DFT results

Task: estimate the DFT (PBEsol) result for TlSe-type InGaTe2 (+1% biaxial strain in the (110) plane) (remark: without LO-TO splitting).
Answer: top zone-centre optical mode 216 1/cm

Task: estimate the r2SCAN meta-GGA result for Sc3AuN (R-3c).
Answer: volume per atom 16.8 Å^3/atom